DFT results

Calculations on α-GeS with r2SCAN+rVV10 yield a rms displacement along one axis at 0 K (Ge) of 0.048 Å and a rms displacement along one axis at 0 K (S) of 0.054 Å.
Calculations on FeMg7Si4O16 (P-1, No. 2) with r2SCAN+U yield a rms displacement along one axis at 0 K (Mg) of 0.050 Å, a rms displacement along one axis at 0 K (Fe) of 0.041 Å, a rms displacement along one axis at 0 K (Si) of 0.040 Å and a rms displacement along one axis at 0 K (O) of 0.053 Å.
With r2SCAN+rVV10, we obtain for BaP4Te2 (Pnma, No. 62) a rms displacement along one axis at 0 K (Ba) of 0.043 Å, a rms displacement along one axis at 0 K (P) of 0.050 Å and a rms displacement along one axis at 0 K (Te) of 0.043 Å.
With r²SCAN, we obtain for Sn2Hf (P6222, No. 180) a rms displacement along one axis at 0 K (Hf) of 0.032 Å and a rms displacement along one axis at 0 K (Sn) of 0.036 Å.
With r²SCAN, we obtain for Ni3Sn-type Ni3Zr a rms displacement along one axis at 0 K (Zr) of 0.034 Å and a rms displacement along one axis at 0 K (Ni) of 0.040 Å.
With r2SCAN+rVV10, we obtain for FrRb2Au3Sb2 (R-3m) a rms displacement along one axis at 0 K (Fr) of 0.046 Å, a rms displacement along one axis at 0 K (Rb) of 0.055 Å, a rms displacement along one axis at 0 K (Au) of 0.048 Å and a rms displacement along one axis at 0 K (Sb) of 0.043 Å.
Calculations on Ti2CsCl7 (P21/m, No. 11) with r2SCAN+U+rVV10 yield a rms displacement along one axis at 0 K (Cs) of 0.052 Å, a rms displacement along one axis at 0 K (Ti) of 0.050 Å and a rms displacement along one axis at 0 K (Cl) of 0.062 Å.
With r²SCAN, we obtain for GaMnCu2Se4 (I-4, No. 82) a rms displacement along one axis at 0 K (Cu) of 0.052 Å, a rms displacement along one axis at 0 K (Mn) of 0.050 Å, a rms displacement along one axis at 0 K (Ga) of 0.045 Å and a rms displacement along one axis at 0 K (Se) of 0.044 Å.
Calculations on CmCl3 (P63/m) with r²SCAN yield a rms displacement along one axis at 0 K (Cm) of 0.033 Å and a rms displacement along one axis at 0 K (Cl) of 0.055 Å.
With r²SCAN, we obtain for CrCuS2 (R3m, No. 160) a rms displacement along one axis at 0 K (Cu) of 0.055 Å, a rms displacement along one axis at 0 K (Cr) of 0.041 Å and a rms displacement along one axis at 0 K (S) of 0.047 Å.
Calculations on InAg2YO4 (P-3m1, No. 164) with r²SCAN yield a rms displacement along one axis at 0 K (Ag) of 0.048 Å, a rms displacement along one axis at 0 K (Y) of 0.038 Å, a rms displacement along one axis at 0 K (In) of 0.034 Å and a rms displacement along one axis at 0 K (O) of 0.055 Å.
With r²SCAN, we obtain for Ag2LaO4 (C2/c, No. 15) a rms displacement along one axis at 0 K (Ag) of 0.035 Å, a rms displacement along one axis at 0 K (La) of 0.033 Å and a rms displacement along one axis at 0 K (O) of 0.058 Å.
With r2SCAN+rVV10, we obtain for UH12C8O6 (P-1) a rms displacement along one axis at 0 K (U) of 0.033 Å, a rms displacement along one axis at 0 K (H) of 0.139 Å, a rms displacement along one axis at 0 K (C) of 0.065 Å and a rms displacement along one axis at 0 K (O) of 0.070 Å.
With r2SCAN+rVV10, we obtain for SnSr2SbAs (P21/m, No. 11) a rms displacement along one axis at 0 K (Sr) of 0.047 Å, a rms displacement along one axis at 0 K (Sn) of 0.043 Å, a rms displacement along one axis at 0 K (Sb) of 0.044 Å and a rms displacement along one axis at 0 K (As) of 0.046 Å.
With r²SCAN, we obtain for Sc2O2Se (P63/mmc, No. 194) a rms displacement along one axis at 0 K (Sc) of 0.041 Å, a rms displacement along one axis at 0 K (O) of 0.054 Å and a rms displacement along one axis at 0 K (Se) of 0.038 Å.
With r2SCAN+rVV10, we obtain for H (Pa-3, No. 205) (remark: At 298 K the displacement of H is too large for harmonic theory to hold) a rms displacement along one axis at 0 K (H) of 0.313 Å.